We ran GGA-PBE on Zr$_{3}$GeO$_{8}$ (space group I$\bar{4}$2m, No. 121) and found that its unit cell volume is 269.5 Å³ and its number of formula units Z is 2.
We ran PBEsol+SOC on PbSnSeTe (space group R3m, No. 160) and found that its conventional cell volume (hexagonal axes, 12 atoms) is 354.8 Å³.
When VZr$_{2}$Se$_{6}$ (space group P$\bar{3}$m1, No. 164) is calculated with LDA, the unit cell volume is 195.5 Å³ and the number of atoms in the cell is 9.
We ran PET-OMAD-S (machine-learned potential) on NaCl-type scandium phosphide and found that its unit cell volume (8 atoms) is 144.4 Å³.